First-principles data

AcH2F6 (C2/m)
functional: r²SCAN
mean Ac Bader volume: 20.8 Å^3
mean H Bader volume: 0.8 Å^3
mean F Bader volume: 15.2 Å^3

In2Al (I4/mcm)
functional: r²SCAN
mean In Bader volume: 26.0 Å^3
mean Al Bader volume: 18.1 Å^3

Ca8Cu3In4N5 (Immm)
functional: r²SCAN
mean Ca Bader volume: 14.0 Å^3
mean Cu Bader volume: 18.2 Å^3
mean In Bader volume: 34.4 Å^3
mean N Bader volume: 17.2 Å^3